First-principles data

Mg2ZnO3 [Immm]; r2SCAN+D3(BJ); mean electronic dielectric constant ε∞ 3.491; long-wavelength index of refraction (isotropic average) 1.868
TlCuAgInCl6 [R3]; EV93; mean electronic dielectric constant ε∞ 3.438; long-wavelength index of refraction (isotropic average) 1.854
YCd2SbO6 [R3]; GAM; mean electronic dielectric constant ε∞ 4.286; long-wavelength index of refraction (isotropic average) 2.070; linear birefringence (e-ray index minus o-ray index) -0.054
ZnSiSbAs [I2_12_12_1]; r2SCAN (remark: doubtful); mean electronic dielectric constant ε∞ 13.05; long-wavelength index of refraction (isotropic average) 3.613
B6NP5 [P3m1]; PBEsol (remark: doubtful); mean electronic dielectric constant ε∞ 8.920; long-wavelength index of refraction (isotropic average) 2.987
SrGaAlTe4 [P4/nbm]; r2SCAN+D3(BJ)-ATM (remark: doubtful); mean electronic dielectric constant ε∞ 7.217; long-wavelength index of refraction (isotropic average) 2.687
Cs2SbOCl5 [I4mm]; r2SCAN; mean electronic dielectric constant ε∞ 2.796; long-wavelength index of refraction (isotropic average) 1.672
MgAl2SnO6 [P-3m1]; SOGGA11 (remark: doubtful); mean electronic dielectric constant ε∞ 3.365; long-wavelength index of refraction (isotropic average) 1.834
Cs2SnCl3Br [I4mm]; PBEsol (remark: doubtful: two programs disagree under PBEsol); mean electronic dielectric constant ε∞ 4.083; long-wavelength index of refraction (isotropic average) 2.021
LiIrS2 [P-3m1]; LDA (remark: doubtful); mean electronic dielectric constant ε∞ 12.74; long-wavelength index of refraction (isotropic average) 3.569
BaSrAuP [F-43m]; PBEsol (remark: doubtful); mean electronic dielectric constant ε∞ 21.09; long-wavelength index of refraction (isotropic average) 4.592
wurtzite CdS [P63mc], +1% uniaxial strain along [0001]; AM05 (remark: doubtful); mean electronic dielectric constant ε∞ 6.103; long-wavelength index of refraction (isotropic average) 2.470; vs experiment: unstrained CdS (P63mc): electronic permittivity 5.26; unstrained CdS (wurtzite, P63mc): refractive index 2.529
NaHgSbTe4 [I-4]; GAM (remark: doubtful); mean electronic dielectric constant ε∞ 8.367; long-wavelength index of refraction (isotropic average) 2.893
HfSi5C6 [R3]; r2SCAN+D3(BJ); mean electronic dielectric constant ε∞ 7.869; long-wavelength index of refraction (isotropic average) 2.805; linear birefringence (e-ray index minus o-ray index) 0.083
KHCl2 [C2/c]; r2SCAN; mean electronic dielectric constant ε∞ 2.237; long-wavelength index of refraction (isotropic average) 1.496
YAgS2 [P3m1]; PBEsol; mean electronic dielectric constant ε∞ 7.470; long-wavelength index of refraction (isotropic average) 2.733